Calculated properties

| crystal | symmetry | theory | surface electron affinity at the semilocal level [eV] | surface IE (semilocal DFT) [eV] |
|---|---|---|---|---|
| CuCd2GaTe4(110) slab | I-42m | r²SCAN+rVV10 | 4.30 | 5.09 |